{"compound": "AlVO4", "space_group": "I-4, no. 82", "system": "conduction-band electrons", "method": "HSE06+SOC", "maximum S²σ/τ at room temperature [×10¹⁰ W/(m K² s)]": 20, "maximum S²σ/τ at 600 K [×10¹⁰ W/(m K² s)]": 26, "maximum S²σ/τ at 900 K [×10¹⁰ W/(m K² s)]": 25}
{"compound": "rhombohedral Bi2Te3", "space_group": "R-3m", "system": "holes", "method": "HSE06+SOC", "maximum S²σ/τ at room temperature [×10¹⁰ W/(m K² s)]": 14, "maximum S²σ/τ at 600 K [×10¹⁰ W/(m K² s)]": 29, "maximum S²σ/τ at 900 K [×10¹⁰ W/(m K² s)]": 70}